r2SCAN meta-GGA predicts that Nb3Pb on AlGaN2(000-1) has an interfacial energy of 0.11 J m-2.
r2SCAN meta-GGA gives the CaGe/Ge(111) metal-semiconductor junction an interfacial energy of 0.647 J m-2.